tetragonal ErCo4B4 [#137] by r2SCAN => cell volume 170.6 Å³, number of atoms in the cell 18
monoclinic Sc2AlN3 [#12] by PBEsol => cell volume 248.1 Å³, number of atoms in the cell 24, volume per atom 10.34 Å³
tetragonal B2AsN [#115] by rSCAN => conventional cell volume 38.12 Å³, number of formula units Z 1
monoclinic CaSbO2I [#11] by r²SCAN+rVV10 => volume of the conventional unit cell (Z = 2) 218.0 Å³
trigonal In2GeSiSe6 [#157] by r²SCAN+rVV10 => volume of the conventional unit cell 253.0 Å³, number of formula units Z 1
Ga4Al3InAs6Sb2 [Cm] by HSE06 => unit cell volume 801.1 Å³, number of formula units Z 2
triclinic Y12SnSi4S28 [#1] by r2SCAN => conventional cell volume (45 atoms) 962.6 Å³
tetragonal HfZr2TiS8 [#121] by PBEsol+U => volume of the conventional unit cell 476.7 Å³, number of formula units Z 2